PET-MAD, by classical dynamics at 300 K predicts that CsAlTiO4 in No. 216 (temperature: 1200) has a linear CTE at room temperature (MD, universal potential) of -1.1 ppm/°C.